First-principles data

r2SCAN run on Hf2Ni9As [P4/mmm] finished: modulus of the arsenic nuclear quadrupole coupling e²Qq/h = 14.4 MHz, maximum arsenic nuclear quadrupole resonance (NQR) frequency = 7.21 MHz
r2SCAN+U+rVV10 run on MnF₂·2H₂O [C2/m] finished: modulus of the oxygen nuclear quadrupole coupling e²Qq/h = 9.09 MHz, maximum oxygen nuclear quadrupole resonance (NQR) frequency = 2.55 MHz, electric field gradient (EFG) Vzz at hydrogen nuclei = 3.49 ×10²¹ V/m², EFG asymmetry parameter η at the H site = 0.14, modulus of the hydrogen nuclear quadrupole coupling e²Qq/h = 0.241 MHz, maximum hydrogen nuclear quadrupole resonance (NQR) frequency = 0.189 MHz
r2SCAN run on Zr2IrPdCu2Al2 [P-4m2] finished: modulus of the palladium nuclear quadrupole coupling e²Qq/h = 18.9 MHz, maximum palladium nuclear quadrupole resonance (NQR) frequency = 5.66 MHz, electric field gradient (EFG) Vzz at aluminum nuclei = 0.27 ×10²¹ V/m², EFG asymmetry parameter η at the Al site = 0.68, modulus of the aluminum nuclear quadrupole coupling e²Qq/h = 0.956 MHz, maximum aluminum nuclear quadrupole resonance (NQR) frequency = 0.267 MHz
r2SCAN run on MoNiP [Pnma] finished: modulus of the nickel nuclear quadrupole coupling e²Qq/h = 8.04 MHz, maximum nickel nuclear quadrupole resonance (NQR) frequency = 4.23 MHz, electric field gradient (EFG) Vzz at phosphorus nuclei = 1.58 ×10²¹ V/m², EFG asymmetry parameter η at the P site = 0.74
r2SCAN run on CaAu₂Zn₃ [P6/mmm] finished: modulus of the zinc nuclear quadrupole coupling e²Qq/h = 18.7 MHz, maximum zinc nuclear quadrupole resonance (NQR) frequency = 5.33 MHz
r2SCAN run on SrAl₂O(BO₃)₂ [R-3c] finished: modulus of the aluminum nuclear quadrupole coupling e²Qq/h = 10.6 MHz, maximum aluminum nuclear quadrupole resonance (NQR) frequency = 3.19 MHz, electric field gradient (EFG) Vzz at boron nuclei = 2.72 ×10²¹ V/m², EFG asymmetry parameter η at the B site = 0.00, modulus of the boron nuclear quadrupole coupling e²Qq/h = 2.67 MHz, maximum boron nuclear quadrupole resonance (NQR) frequency = 1.33 MHz
r2SCAN run on Ca2ScPd2 [P4/mbm] finished: modulus of the scandium nuclear quadrupole coupling e²Qq/h = 18.0 MHz, maximum scandium nuclear quadrupole resonance (NQR) frequency = 3.86 MHz, electric field gradient (EFG) Vzz at palladium nuclei = -8.88 ×10²¹ V/m², EFG asymmetry parameter η at the Pd site = 0.45, modulus of the palladium nuclear quadrupole coupling e²Qq/h = 142 MHz, maximum palladium nuclear quadrupole resonance (NQR) frequency = 41.0 MHz
r2SCAN+rVV10 run on MnNb2S6 [C2/m] finished: modulus of the niobium nuclear quadrupole coupling e²Qq/h = 22.2 MHz, maximum niobium nuclear quadrupole resonance (NQR) frequency = 3.65 MHz
r2SCAN+U run on ScTaV₂O₆ [R3] finished: modulus of the tantalum nuclear quadrupole coupling e²Qq/h = 253 MHz, maximum tantalum nuclear quadrupole resonance (NQR) frequency = 54.2 MHz
r2SCAN run on BaCaCu2Zn2 [P-3m1] finished: modulus of the calcium nuclear quadrupole coupling e²Qq/h = 0.173 MHz, maximum calcium nuclear quadrupole resonance (NQR) frequency = 0.037 MHz, electric field gradient (EFG) Vzz at copper nuclei = 2.73 ×10²¹ V/m², EFG asymmetry parameter η at the Cu site = 0.00, modulus of the copper nuclear quadrupole coupling e²Qq/h = 14.5 MHz, maximum copper nuclear quadrupole resonance (NQR) frequency = 7.25 MHz
r2SCAN run on LaMg₄Si₂ [P4₂/mnm] finished: modulus of the magnesium nuclear quadrupole coupling e²Qq/h = 2.13 MHz, maximum magnesium nuclear quadrupole resonance (NQR) frequency = 0.631 MHz, electric field gradient (EFG) Vzz at silicon nuclei = 2.24 ×10²¹ V/m², EFG asymmetry parameter η at the Si site = 0.17
r2SCAN+rVV10 run on BaSr₂CaSe₄ [P2/m] finished: modulus of the calcium nuclear quadrupole coupling e²Qq/h = 0.263 MHz, maximum calcium nuclear quadrupole resonance (NQR) frequency = 0.056 MHz
r2SCAN+rVV10 run on AlBr₂Cl [Amm2] finished: modulus of the chlorine nuclear quadrupole coupling e²Qq/h = 25.8 MHz, maximum chlorine nuclear quadrupole resonance (NQR) frequency = 12.9 MHz
r2SCAN+U run on NaCo3(HPO4)2(PO4) [C2/c] finished: modulus of the hydrogen nuclear quadrupole coupling e²Qq/h = 0.104 MHz, maximum hydrogen nuclear quadrupole resonance (NQR) frequency = 0.086 MHz
r2SCAN run on Pt₂CoGa [I4/mmm] finished: modulus of the gallium nuclear quadrupole coupling e²Qq/h = 6.18 MHz, maximum gallium nuclear quadrupole resonance (NQR) frequency = 3.09 MHz
r2SCAN run on SrPt₂GaSn [P2₁/m] finished: modulus of the gallium nuclear quadrupole coupling e²Qq/h = 14.1 MHz, maximum gallium nuclear quadrupole resonance (NQR) frequency = 7.06 MHz, electric field gradient (EFG) Vzz at tin nuclei = 4.61 ×10²¹ V/m², EFG asymmetry parameter η at the Sn site = 0.20
r2SCAN+rVV10 run on Rb2KAuO2 [Pnnm] finished: modulus of the potassium nuclear quadrupole coupling e²Qq/h = 9.88 MHz, maximum potassium nuclear quadrupole resonance (NQR) frequency = 5.04 MHz, electric field gradient (EFG) Vzz at oxygen nuclei = 10.6 ×10²¹ V/m², EFG asymmetry parameter η at the O site = 0.15, modulus of the oxygen nuclear quadrupole coupling e²Qq/h = 6.56 MHz, maximum oxygen nuclear quadrupole resonance (NQR) frequency = 1.96 MHz
r2SCAN run on Cs₂Zn(SO₄)₂·6H₂O Tutton's salt finished: modulus of the zinc nuclear quadrupole coupling e²Qq/h = 8.39 MHz, maximum zinc nuclear quadrupole resonance (NQR) frequency = 2.34 MHz, electric field gradient (EFG) Vzz at sulfur nuclei = -0.64 ×10²¹ V/m², EFG asymmetry parameter η at the S site = 0.88, modulus of the sulfur nuclear quadrupole coupling e²Qq/h = 1.07 MHz, maximum sulfur nuclear quadrupole resonance (NQR) frequency = 0.599 MHz